Compound & Symmetry & Functional & Remark & Result & expt. \\
\hline
Zr$_3$TaC$_4$ & Pm$\bar{3}$m & r²SCAN & - & unscreened plasma energy of free electrons 5.05 eV; lowest plasmon 16.95 eV; sunlight absorbed by an opaque piece 54 %; daylight through a 10 nm film 35 %; mean interband ε2 from 800 to 2500 nm 8.1 & - \\
a-Ge$_{45}$Se$_{39}$Te$_{16}$ & - & r2SCAN+rVV10 & a learned potential made the glass & harmonic heat capacity (100 K) 0.214 J/(g K); harmonic heat capacity (150 K) 0.252 J/(g K); harmonic heat capacity (200 K) 0.270 J/(g K); harmonic heat capacity (250 K) 0.279 J/(g K); harmonic heat capacity (300 K) 0.284 J/(g K); harmonic heat capacity (400 K) 0.290 J/(g K) & - \\
ZnP$_2$(001) (P4$_3$2$_1$2) covered by Co(100) (Fm$\bar{3}$m) & - & r2SCAN+rVV10 with HSE06 band edges & this method failed a lab check: a barrier's change between two metals on one substrate & electron barrier 0.84 eV; hole barrier 1.28 eV & - \\
3R-copper aluminum oxide & - & Boltzmann equation in the hybrid HSE06 & - & share of the lattice thermal conductivity that is tunnelling between modes at 300 K by the Boltzmann equation in HSE06 0.26 %; ratio of the best direction's lattice thermal conductivity to the worst's at 300 K by the Boltzmann equation in HSE06 1.44; lattice thermal conductivity in its worst direction at 300 K by the Boltzmann equation in HSE06 53.64 W/(m K); mean width of the phonons, as a share of their frequency, at 300 K by the Boltzmann equation in HSE06 0.87 %; mean lattice thermal conductivity in HSE06 at 300 K 61.46 W/(m K) & thermal conductivity 3.5 W/(m K) (delafossite, 298 K) \\
V$_2$Si$_4$O$_{11}$ & P$\bar{1}$ & r2SCAN+U shifted to the HSE06 gap & - & refractive index at 589 nm (at 37° from b) 1.68; refractive index at 589 nm (at 31° from a) 1.75; refractive index at 589 nm (at 18° from c) 1.83 & - \\
K$_2$Pd$_3$PaS$_6$ & Fmmm & r²SCAN & - & nearest neighbours (Pd–S) 2.37 Å; nearest neighbours (Pa–S) 2.69 Å; nearest neighbours (K–S) 3.19 Å & - \\
Zr$_2$Sb & I4/mmm & r²SCAN & - & states at the Fermi level 0.64 per eV per atom & - \\
η-diiron carbide & - & r²SCAN & - & elastic constant (C44) 86.3 GPa; elastic constant (C55) 113 GPa; elastic constant (C66) 139 GPa & - \\
RbBaZnF$_6$ & Imma & r²SCAN & - & hole mass (along b) 1.9 m_e & - \\
SrB$_2$TeO$_6$ & R$\bar{3}$ & r²SCAN & - & electron mass (in the ab plane) 0.79 m_e; electron mass (along c) 1.8 m_e & - \\
La2PdPt3Al4 & P-4m2 & r²SCAN & - & electrons per atom (filled shells, Pt 5d) 9.0; band centre from the Fermi level (filled shells, Pt 5d) -3.78 eV; electrons per atom (filled shells, Al 3p) 2.1; band centre from the Fermi level (filled shells, Al 3p) -3.09 eV & - \\
Nb4GaC2Sb & P-6m2 & r²SCAN & - & absorption of a small sphere in water (400 to 700 nm) 12 μm²/μm³; absorption of a small sphere in water (700 to 1350 nm) 4.9 μm²/μm³ & - \\
Sr2Cu2IrO5 & P-1 & r²SCAN & - & density 7.23 g/cm³; energy above competing phases 116 meV/atom; cohesive energy 4.86 eV/atom; states at Fermi level 0.18 per eV per atom & - \\
ZrMn$_6$Fe$_6$ & Cm & r²SCAN & - & elastic constant (C46) -7.2 GPa & - \\
FeCuAl & P4/nmm & PBEsol+DMFT & - & largest lasting moment of a d shell in the paramagnet 1.318 μB; largest instantaneous moment of a d shell 2.103 μB; mass enhancement of the quasiparticles 3.090 & - \\
scandium(III) selenide (Sc$_2$Se$_3$) & R$\bar{3}$ & r²SCAN & - & mean Bader basin volume (Sc) 10.8 Å³; mean Bader basin volume (Se) 33.9 Å³ & - \\